First-principles data

compound, space group, case, theory, remark, result
tetragonal PbTiO3, P4mm, Ti antisite on the Pb site (TiPb), r2SCAN with HSE06 band edges, further charges may be stable, emission FWHM at 300 K for hole capture in charge state +1 0.61 eV
monoclinic La3YAu4Ge4, C2/m, -, HSE06 hybrid DFT, -, mean atomic volume 23.3 A^3/atom
orthorhombic MnAs3O9, C2221, -, r2SCAN+U, -, mean atomic volume 12.4 A^3/atom
orthorhombic VCoNiRh, Pmmm, -, r2SCAN meta-GGA, -, shear elastic modulus 125 GPa; Young's modulus (Y) 315 GPa; Poisson's ratio 0.26; mass per unit volume 9.45 g/cm^3; bulk modulus −V(∂P/∂V) 215 GPa; universal anisotropic index 0.72
monoclinic CaCuMnTe3, P21/m, -, r2SCAN+rVV10, -, average frequency weighted by the Ca partial VDOS 141 cm⁻¹; average frequency weighted by the Cu partial VDOS 119 cm⁻¹; average frequency weighted by the Mn partial VDOS 139 cm⁻¹; average frequency weighted by the Te partial VDOS 95 cm⁻¹
cubic SiGe(110)/columbite MgNb2O6(100) interface, -, -, r2SCAN+rVV10, -, work of separation W_sep 0.92 J/m²; shortest distance across the interface 1.75 Å; interfacial dipole 2.09 eV
monoclinic NiTh2S4, P21, -, r2SCAN meta-GGA, -, mass per unit volume 7.17 g/cm^3; energy relative to competing phases 93 meV/atom; cohesive energy Ec 5.94 eV atom⁻¹
cubic RbBaHgBi, F-43m, -, r2SCAN+rVV10 shifted to the HSE06 gap, -, "refractive index n (λ → ∞) 3.86; electronic part of the relative permittivity (εel) 14.9; real part of the complex refractive index at 589 nm 4.66; E_onset (direct absorption, α = 1/μm) 1.43 eV; calculated optical absorption onset relative to Eg 0.40 eV; E_onset (direct absorption, α = 10/μm) 1.43 eV"
tetragonal GeSiS4, I-4, S antisite on the Si site (SSi), HSE06 hybrid DFT, -, ε(−/2−) − Ev 2.39 eV; Ec − ε(−/2−) 1.19 eV
hexagonal BaYSi4N7, P63mc, -, r2SCAN meta-GGA, -, incompressibility 182 GPa
monoclinic EuMg2Al2N4, Cm, -, r2SCAN meta-GGA, -, net magnetization 0.78 μB/atom
arsenopyrite-type RuSbS, -, "As on the S site (AsS), in the growth that favours it most", r2SCAN with HSE06 band edges, -, defect formation energy of the 0 charge state for EF at the valence band edge 0.81 eV; defect formation energy of the -1 charge state for EF at the valence band edge 0.89 eV
tetragonal PdGa5 (0 0 1) surface, I4/mcm, terminated by a half-occupied layer of Ga over 2 Ga, r2SCAN meta-GGA, -, direction-averaged surface stress (tensile positive) 1.1 N/m
Mg2Ir2Zn3, C2/m, -, r2SCAN meta-GGA, -, density of states at the Fermi level with spin-orbit coupling 0.27 per eV per atom; cohesive energy with SOC 3.21 eV atom⁻¹
orthorhombic Ta2PtS5, Cmcm, -, r2SCAN+rVV10, -, Re(ε) at 633 nm 10; imaginary permittivity ε″ at 633 nm 6.4
monoclinic Na2Cr(AsO4)(CO3), P21/m, -, HSE06 hybrid DFT, -, calculated minimum vertical gap between the valence and conduction bands 5.10 eV